Calculated properties

Crystal, Symmetry, Method, Remark, Index of refraction (n), Linear birefringence, measured
rhombohedral ZnMnTi2O6, R3, "HSE06, on the structure from r²SCAN+U, of the electrons alone, at long wavelengths", -, 2.268, 0.140, -
2H-ZnS, -, r²SCAN+D3, "of the electrons alone, at long wavelengths", 2.32, 0.0240, "ZnS (wurtzite, P63mc): size of the birefringence = 0.004 (single crystal, at 1400 nm); ZnS (zincblende, F-43m): refractive index = 2.4 (300 K)"